Computed values

Si13As9 in P2/m; r2SCAN; volume of the unit cell: 1145 Å³; number of atoms in the cell: 44
HgGa2Si6Se2 in P-3m1; r2SCAN+rVV10; cell volume (11 atoms): 253.2 Å³; volume per atom: 23.02 Å³
ZrNbAl4 in F-43m; LDA; unit cell volume: 387.2 Å³; number of formula units Z: 4
Sr3In2Sn9 in Immm; r2SCAN; volume of the conventional unit cell: 848.7 Å³; number of atoms in the cell: 28
Cs2Hg3S4 in Ibam; r2SCAN+rVV10; conventional cell volume: 1045 Å³; number of atoms in the cell: 36
Fe2AlO4 spinel; r2SCAN; unit cell volume (56 atoms): 565.0 Å³
Sn3Si3N8 in R3; PET-OMAD-S (machine-learned potential); conventional cell volume (hexagonal axes): 510.8 Å³; number of formula units Z: 3
LaAlF6 in Fm-3m; r2SCAN+D3(BJ); unit-cell volume (Z = 4): 565.0 Å³